Gd2SnS5 (space group Pbam) | PBE+U | total spin moment: 0.00 μB per formula unit